Computed values

With r2SCAN+rVV10, we obtain for non-crystalline (SiO2)0.583(MgO)0.375(Al2O3)0.042 (remark: a learned potential made the glass) a harmonic specific heat at 100 K of 0.276 J/(g K), a harmonic specific heat at 150 K of 0.445 J/(g K), a harmonic specific heat at 200 K of 0.585 J/(g K), a harmonic specific heat at 250 K of 0.698 J/(g K), a harmonic specific heat at 300 K of 0.790 J/(g K) and a harmonic specific heat at 400 K of 0.923 J/(g K).
Calculations on a-Co71Y11P18 with DFT-r2SCAN (remark: a learned potential made the glass) yield a harmonic specific heat at 500 K of 0.421 J/(g K) and a harmonic specific heat at 600 K of 0.426 J/(g K).
With r2SCAN+rVV10, we obtain for non-crystalline (SiO2)0.667(K2O)0.193(Na2O)0.14 (remark: a learned potential made the glass) a harmonic specific heat at 100 K of 0.366 J/(g K), a harmonic specific heat at 150 K of 0.512 J/(g K), a harmonic specific heat at 200 K of 0.621 J/(g K), a harmonic specific heat at 250 K of 0.705 J/(g K), a harmonic specific heat at 300 K of 0.773 J/(g K) and a harmonic specific heat at 400 K of 0.873 J/(g K).
Calculations on non-crystalline (In2O3)0.835(WO3)0.165 with r2SCAN+rVV10 (remark: a learned potential made the glass) yield a harmonic specific heat at 500 K of 0.405 J/(g K) and a harmonic specific heat at 600 K of 0.417 J/(g K).